DFT results

compound & space group & system & functional & remark & result \\
\hline
palladium iodate & Pbca & copper at an interstitial site (Cu$_{i}$) & r2SCAN+rVV10 with HSE06 band edges & - & E$_{ZPL}$ (hole capture, initial charge 0) 1.99 eV; reorganization energy for hole capture by the q = 0 defect 0.36 eV; luminescence peak if a centre of charge 0 captures a hole radiatively 1.63 eV; PL band width W(300 K) for hole capture by the 0 state 0.39 eV \\
Ti3Ag & P4/nmm & - & r2SCAN & - & Im ε$_{inter}$ at ħω = 3 eV 13; Im ε$_{inter}$ at ħω = 5 eV 5.6 \\
V3O5F & Amm2 & - & r2SCAN+U & - & EFG V$_{zz}$ (F) -8.09 ×10²¹ V/m²; EFG asymmetry (F) 0.36 \\
BaTm$_{2}$O$_{4}$ & Pnma & - & r2SCAN & - & static dielectric constant 17 \\
Ba$_{2}$Pd$_{2}$Zn & Immm & - & r2SCAN & - & single-crystal elastic constant C11 81.1 GPa; single-crystal elastic constant C12 33.5 GPa; single-crystal elastic constant C13 33.5 GPa; single-crystal elastic constant C22 40.3 GPa; single-crystal elastic constant C23 27.5 GPa; single-crystal elastic constant C33 64.0 GPa \\
PbBiO$_{2}$Cl(110) surface & Cmcm & 20.4 Å film & PBEsol & - & conduction band minimum below the vacuum level 3.3 eV \\
β-V$_{4}$As$_{3}$ & - & - & r2SCAN & metallic, and in good metals electrons carry most of the heat & B/G ratio 1.33; longitudinal sound velocity v$_{L}$ 5.73 km/s; S-wave velocity V$_{S}$ 3.51 km/s; Debye-averaged speed of sound 3.87 km/s; Debye temperature 462 K; theoretical minimum κ$_{L}$ 1.1 W/mK \\
GdNiBi & F-43m & at 600 K & r2SCAN & - & κ$_{L}$ 3.8 W/mK; isotopically pure lattice thermal conductivity 3.8 W/mK; lattice thermal conductivity at a grain size of 100 nm 3.1 W/mK; phonon thermal diffusivity 2.1 mm²/s; volumetric specific heat at constant volume 1.80 MJ/(m³ K); heat-capacity-weighted relative anharmonic linewidth (% of phonon frequency) 2.1 \\
lead-tin yellow type I (Pb$_{2}$SnO$_{4}$) & P4$_{2}$/mbc & at 600 K & r2SCAN & - & lattice contribution to the thermal conductivity parallel to a 1.4 W/mK; κ$_{L}$ along b 1.4 W/mK; lattice thermal conductivity along [001] 2.5 W/mK \\
ZnVF6 & P312 & - & PBEsol & - & total magnetic moment per atom 0.1 μB per atom \\
RbYbSe2 & R-3m & - & HSE06 & 4f levels left out & calculated band-gap energy 2.8 eV \\
Sc5RuAu4 & P4/mmm & - & SCAN+rVV10 & - & volume 18 Å^3/atom \\
In$_{2}$Al$_{4}$P$_{3}$Sb$_{3}$ & P3m1 & - & revPBE0 & - & calculated direct gap E$_{g}$,dir 1.040 eV \\
TiTaRu$_{2}$ & P4/mmm & - & r2SCAN & - & elastic shear modulus 87.5 GPa; Young modulus 235 GPa; Poisson's ratio 0.34; D$_{calc}$ 11.9 g/cm^3; bulk modulus 247 GPa; universal anisotropic index 0.15 \\
MgVPO$_{2}$F$_{8}$ & Cm & - & rVV10 & without LO-TO splitting & maximum zone-center phonon frequency (no LO-TO splitting) 1295 1/cm \\
YAl & Cmcm & - & HSE06 & doubtful: it relaxed to a cell whose proportions differ from the given one's by over 8% & DOS near E$_{F}$ (about ±0.2 eV) 0.788 states/eV per atom; mean magnitude of the group velocity on the Fermi surface 3.852 10⁵ m/s \\